Calculated properties

When SrZn2As2 (space group P-3m1) (element: Sr) is calculated with r2SCAN, the r2SCAN ω_min over optical modes at Γ and cell-doubling modes is 37 cm^-1.
We ran VASP (PBEsol) on BAs grown in a hydrogen ambient (10^−1 bar, 900 °C, anion share 0) with Be at a doping level of 10^19 cm⁻³ and given a post-growth anneal at 600 °C and found that its log10 hole carrier concentration (cm-3) is 19.00, its log10 of the solubility limit in cm⁻³ is 19.87 and its thermodynamic supersaturation is -0.384 eV.